| Crystal | Symmetry | Functional | Remark | Result |
|---|---|---|---|---|
| trigonal Te | P3121 | PBEsol+D3 | - | volume of the unit cell (3 atoms) 94.89 Å³ |
| As2O9Zr2 | C2/m | r2SCAN | - | volume of the unit cell 743.6 Å³; number of formula units Z 4 |
| CdTe | Cmc21 | PBEsol | - | volume of the unit cell 273.9 Å³; number of atoms in the cell 8 |
| Ag2Al3Ca | P6/mmm | r2SCAN | - | volume of the unit cell 115.0 Å³; number of formula units Z 1 |
| PRuTa | F-43m | r2SCAN | - | volume of the unit cell (Z = 4) 197.7 Å³ |
| O5V2 | Fdd2 | r²SCAN+U | - | volume of the unit cell 1020 Å³; number of formula units Z 8; volume per atom 18.21 Å³ |
| B2Ba2Fe2MgO18P4 | P-1 | r²SCAN+U | - | volume of the unit cell (Z = 1) 353.2 Å³ |
| PdTeY2 | R-3m | GAM | - | volume of the unit cell (hexagonal axes) 338.1 Å³; number of atoms in the cell 12; volume per atom 28.17 Å³ |
| Cs2Ag2NpSe4 | C2/m | r²SCAN+rVV10 | - | volume of the unit cell 530.5 Å³; number of formula units Z 2; volume per atom 29.47 Å³ |
| Al | Im-3m | CHGNet 0.3.0 (machine-learned potential) | - | volume of the unit cell 34.28 Å³; number of atoms in the cell 2 |
| BiOF | Cmcm | r²SCAN+D4 | - | volume of the unit cell 170.5 Å³; number of formula units Z 4 |
| TiAl | Amm2 | EAM (force field) | doubtful: it relaxed to a cell whose proportions differ from the given one's by over 8% | volume of the unit cell (Z = 6) 203.8 Å³ |